Calculated properties

Q: What does DFT-PBEsol give for Mg2TiAl in F222 (remark: doubtful: it relaxed to a cell whose proportions differ from the given one's by over 8%)?
A: The net moment is 0.06 μB/atom.

Q: What does DFT-r2SCAN give for Ag2PtZrO5 in P21/c?
A: The net moment is 0.00 μB/atom.

Q: What does DFT-r2SCAN give for Tl₂UO₆ in P321?
A: The net moment is 0.00 μB/atom.

Q: What does DFT-r2SCAN give for TiSbTe in P4/nmm?
A: The net moment is 0.00 μB/atom.